DFT results

monoclinic FeNi2 (space group C2/m)
functional: r2SCAN
states at the Fermi level per eV per atom of its element (Fe 3d): 0.56
states at the Fermi level per eV per atom of its element (Ni 3d): 0.51

K2BaUSe4 (space group P2/m)
functional: r2SCAN+rVV10
net magnetic moment: 0.25 μB/atom

orthorhombic TaFeB2 (space group Pnma)
functional: r2SCAN + SOC
orbital moments (spins along b, Ta): -0.005 μB
orbital moments (spins along b, Fe): 0.081 μB
orbital moments (spins along a, Fe): 0.067 μB

CoAl(100) with a VN(100) overlayer, fit 3
functional: r2SCAN+rVV10
work of separation: 4.63 J/m²
shortest distance across: 1.87 Å
contact potential: -0.537 eV

Tl(0001) deposited on cubic perovskite-type SrVO3(110)
functional: r2SCAN+rVV10
work of separation: 0.57 J/m²
work of adhesion (at most twice the metal's surface energy): 0.57 J/m²
contact angle: 77 degrees
spacing: 2.17 Å

tetragonal RuRh2 (space group I4/mmm)
functional: a learned potential, on slabs that it relaxed and DFT didn't
mean surface energy of the equilibrium shape, from slabs that a learned potential relaxed and DFT didn't: 3.11 J/m²
share of the equilibrium shape on its main form of face, from slabs that a learned potential relaxed and DFT didn't: 47.4 %
flatness of the equilibrium shape, from slabs that a learned potential relaxed and DFT didn't: 1.08
elongation of the equilibrium shape, from slabs that a learned potential relaxed and DFT didn't: 1
sphericity of the equilibrium shape, from slabs that a learned potential relaxed and DFT didn't: 0.95

bilayer with MoSi2N4 on top of BiClTe
functional: HSE06 with r2SCAN's spin-orbit shift
calculated upper sheet's gap: 2.40 eV

PtBiSb (space group P213)
functional: r2SCAN
states at Fermi level with spin-orbit coupling: 0.15 per eV per atom

chalcopyrite BeCN2 (space group I-42d), no spin
functional: HSE06
formation energy: -0.44 eV/atom

rhombohedral CdYAsSe (space group R3m)
functional: vdW-DF-cx
lowest optical phonon at the zone centre (negative if imaginary): 21.31 cm⁻¹

hexagonal Cr8Ga4CN3 (space group P6_3/mmc), double counting: fixed, bands: pbesol, kelvin: 600
functional: PBEsol+DMFT at 600 K with a fixed double counting, paramagnetic
paramagnet's gap by DMFT: 0.0 eV
lasting local moment by DMFT: 2.11 μB
instantaneous local moment by DMFT: 2.78 μB

tetragonal ScPt9Sb2 (space group P4/mmm)
functional: r2SCAN
reflectance (450 nm): 58 %
reflectance (550 nm): 59 %
reflectance (633 nm): 55 %
reflectance (650 nm): 56 %

baddeleyite (zirconia), Sc-Sc pair (Sc_Zr–Sc_Zr)
functional: HSE06
binding energy (positive if they attract) (Sc_Zr(0) + Sc_Zr(0) → Sc_Zr–Sc_Zr(0)): 1.22 eV
binding energy (positive if they attract) (Sc_Zr(-1) + Sc_Zr(-1) → Sc_Zr–Sc_Zr(-2)): -0.15 eV

triclinic C14H22N8O12 (space group P-1)
functional: r2SCAN+rVV10 shifted to the HSE06 gap
refractive index at long wavelengths: 1.70
electronic permittivity: 2.89
refractive index at 589 nm: 1.73
birefringence at long wavelengths: 0.272
birefringence at 589 nm: 0.293
Abbe number: 35

ScAu8 (space group I4/mmm), (301) surface
functional: r2SCAN
surface energy: 0.89 J/m2

Rb2FeF5 (space group Pnma)
functional: r2SCAN+U
elastic constant (C11): 57.6 GPa
elastic constant (C12): 21.2 GPa
elastic constant (C13): 20.6 GPa
elastic constant (C22): 78.1 GPa
elastic constant (C23): 26.0 GPa
elastic constant (C33): 63.5 GPa

orthorhombic FeRhPd2Pt2 (space group Pmc2_1)
functional: r2SCAN
states at the Fermi level: 0.80 per eV per atom

tetragonal CsMn2P2 (space group I4/mmm)
functional: r2SCAN + SOC
magnetic anisotropy constant: 0.42 MJ/m³
magnetic anisotropy energy: 0.16 meV per magnetic atom

tetragonal BaMg2GaGe (space group I4mm)
functional: r2SCAN
reflectance (450 nm): 48 %
reflectance (550 nm): 46 %
reflectance (633 nm): 52 %
reflectance (650 nm): 53 %

hexagonal SrLi2 (space group P6/mmm)
functional: HSE06
lowest optical phonon at the zone centre (negative if imaginary): 121.7 cm⁻¹

BaSrTi2O6(110) [perovskite (100)] with a ScAl3(100) overlayer
functional: r2SCAN+rVV10
shortest distance across: 2.13 Å
interface dipole: -0.53 eV

monoclinic NaFeVSe3 (space group P2_1/m)
functional: r2SCAN
electrons per atom (filled shells, Fe 3d): 6.5
band centre from the Fermi level (filled shells, Fe 3d): -3.24 eV
electrons per atom (filled shells, V 3d): 3.7
band centre from the Fermi level (filled shells, V 3d): -1.86 eV
electrons per atom (filled shells, Se 4p): 4.8
band centre from the Fermi level (filled shells, Se 4p): -3.12 eV

hexagonal Ir2B3 (space group P6_3/mmc)
functional: r2SCAN
density: 13.63 g/cm³
energy above competing phases: 64 meV/atom
cohesive energy: 6.71 eV/atom
states at Fermi level: 0.21 per eV per atom

HfPt6Al (space group Amm2)
functional: PBEsol
volume: 15.2 Å³/atom